Computed values

[DFT-r2SCAN] ScTiCu4Sn2 [P4/mmm]: shear modulus = 45.9 GPa, Young's modulus = 122 GPa, Poisson ratio = 0.33, density = 7.76 g/cm³, hydrostatic bulk modulus = 117 GPa, universal anisotropy index = 1.7